Computed values

Within r2SCAN+rVV10, the tungsten nickel phosphide WNi3P5 (space group #31) is found to have a cell volume of 237.1 Å³ and a number of formula units Z of 2. Within r²SCAN, the Nb-Mo-Zn compound Nb14MoZn (space group #123) is found to have a unit-cell volume (16 atoms) of 282.6 Å³. Within r²SCAN, AlIn5P4Sb2 (space group #8) is found to have a unit cell volume of 662.0 Å³ and a number of formula units Z of 2. the copper titanium arsenide CuTi2As3 (space group #115) was studied in HSE, where its cell volume V equals 95.66 Å³, its number of atoms in the cell equals 6 and its volume per atom equals 15.94 Å³. KCrP2Se7 (space group #5) was studied in r²SCAN, where its volume of the unit cell (Z = 2) equals 618.6 Å³. Zr3Hf2TiGe2P (space group #40) was studied in r²SCAN, where its unit-cell volume (36 atoms) equals 670.3 Å³. the thorium tin fluoride ThSnF6 (space group #4) was studied in r²SCAN, where its cell volume equals 229.9 Å³ and its number of atoms in the cell equals 16. Within r²SCAN, Ag5SnSb (space group P4/mmm) is found to have a unit cell volume (7 atoms) of 145.9 Å³ and a volume per atom of 20.84 Å³.